DFT results

crystal  space group  case  functional  remark  MLIP-BTE κl ∥ b at 300 K [W/m-K]  κL along c at 300 K (MLIP-BTE) [W/m-K]
CuZnO2  P42/mmc  temperature: 300  Boltzmann equation in PET-OMat, on a structure that the potential relaxed and DFT didn't  without scattering by spins  20.86  10.97